First-principles data

Crystal & Space group & Method & Result \\
\hline
RbBi2F7 & Cm & r²SCAN+rVV10 & net magnetic moment 0.00 μB/formula unit \\
Y$_{3}$P$_{2}$ & Pnma & r2SCAN meta-GGA & total spin moment 0.00 μB/formula unit \\